Computed values

ordered LaSb0.5As0.5 (R-3m) / r2SCAN+rVV10 / volume of the conventional unit cell (hexagonal axes, 12 atoms): 384.4 Å³
Ag2Mo2O7 (P-1) / r2SCAN / volume of the unit cell: 292.4 Å³ / number of atoms in the cell: 22
Sc3AlInN5 (Imm2) / PET-MAD-S 1.6 (machine-learned potential) / unit cell volume: 219.7 Å³ / number of formula units Z: 2
FeIn (P4/mmm) / r2SCAN (remark: doubtful: it relaxed to a cell whose proportions differ from the given one's by over 8%) / unit-cell volume (2 atoms): 33.31 Å³